Computed values

At the HSE06 level, Cs2AlBr5 in P4/mmm shows a unit cell volume of 318.6 Å³, a number of atoms in the cell of 8 and a volume per atom of 39.83 Å³.

At the r²SCAN+rVV10 level, CaHgMo2O8 in P2_1/c shows a unit cell volume (24 atoms) of 311.3 Å³ and a volume per atom of 12.97 Å³.

According to rigid-ion Morse (force field), Al2O3 in R3m has a unit cell volume (hexagonal axes) of 131.8 Å³ and a number of formula units Z of 3.

According to HSE06, PdAu4Ag3 in I4/mmm has a unit cell volume (Z = 2) of 275.0 Å³.

According to HSE06, LiCuO2 in R-3m has a unit cell volume (hexagonal axes) of 102.0 Å³ and a number of formula units Z of 3.

At the r²SCAN+rVV10 level, Mg2CrBi in P2/m shows a unit cell volume of 1866 Å³ and a number of formula units Z of 20.

At the SCAN+rVV10 level, CuAu-I ordered InGaAs2 in P-4m2 shows a unit cell volume (4 atoms) of 100.9 Å³.

According to PBEsol, cubic spinel ZnGa2O4 has a unit cell volume of 580.0 Å³, a number of atoms in the cell of 56 and a volume per atom of 10.36 Å³.

According to HSE06+D3, SO3 in Ama2 has a unit cell volume (Z = 4) of 212.9 Å³.

At the MS-PBEl level, HfGe5N8 in I-4 shows a unit cell volume of 337.1 Å³ and a number of atoms in the cell of 28.

At the r²SCAN level, Sr4Ag9In13 in P-6m2 shows a unit cell volume (Z = 1) of 640.4 Å³ and a volume per atom of 24.63 Å³.

According to PBEsol+D3, wurtzite GaP in P63mc has a unit cell volume of 81.26 Å³ and a number of formula units Z of 2.

According to SevenNet-l3i5 (machine-learned potential), Cs3NaO8 in C2/m has a unit cell volume (24 atoms) of 516.5 Å³.

According to r²SCAN, Ga5Al3As8 in Amm2 has a unit cell volume of 729.7 Å³ and a number of formula units Z of 2.

At the PBEsol level, K2AcYSe4 in P2/m shows a unit cell volume of 246.8 Å³ and a number of atoms in the cell of 8.

According to r²SCAN+U, LiYVWO6 in R3 has a unit cell volume (hexagonal axes, Z = 3) of 341.7 Å³.

At the r²SCAN+U level, MgFe2F6 in P1 shows a unit cell volume (Z = 2) of 211.1 Å³ and a volume per atom of 11.73 Å³.

According to r²SCAN+D3(BJ), Ti3SSe5 in Cm has a unit cell volume (Z = 2) of 384.8 Å³.

According to PBE, Mg2PbBiBr3 in P4/mmm has a unit cell volume (Z = 1) of 226.0 Å³ and a volume per atom of 32.29 Å³.

At the HSE06+D3 level, MgZnTe2 in I-42d shows a unit cell volume (16 atoms) of 475.8 Å³.

At the r²SCAN+U+rVV10 level, SrMn2O4 in R-3m shows a unit cell volume (hexagonal axes, 21 atoms) of 279.5 Å³ and a volume per atom of 13.31 Å³.

According to PBEsol, Ti2V in P-6m2 has a unit cell volume (Z = 1) of 45.89 Å³.

At the r²SCAN level, zinc blende MgO shows a unit cell volume (Z = 4) of 95.12 Å³.

At the PBEsol level, In2AlP2As in Imm2 shows a unit cell volume of 293.4 Å³ and a number of atoms in the cell of 12.